Computed values

r2SCAN+rVV10 predicts that AlRa$_2$LiS$_4$ (P2$_1$/m) has an energy above hull of 0.0 meV/atom, a cohesive energy of 4.57 eV/atom, a density of 4.91 g/cm³ and a formation energy with spin-orbit coupling of -1.941 eV/atom. r²SCAN predicts that Rb$_2$SF$_6$ (Fm$\bar{3}$m) has an energy above hull of 69 meV/atom, a cohesive energy of 3.31 eV/atom and a density of 3.41 g/cm³. r2SCAN+U predicts that TaCr$_2$BiO$_8$ (Cmmm) has an energy above hull of 116 meV/atom, a density of 7.61 g/cm³ and a formation energy with spin-orbit coupling of -2.145 eV/atom. r²SCAN gives ordered Hg$_{0.5}$Cd$_{0.5}$O (C2/m) an energy above hull of 0.0 meV/atom, a cohesive energy of 2.66 eV/atom, a density of 8.83 g/cm³ and a formation energy with spin-orbit coupling of -0.863 eV/atom.